Simulation summary

According to r2SCAN+rVV10, Cu2ZnSiS4 (010) (Pmn21) deposited on MgO (100) (Fm-3m) has a W_sep of 0.337 J m⁻², a minimum atom–atom distance between film and substrate of 2.86 Å and an interfacial dipole energy of -0.0741 eV.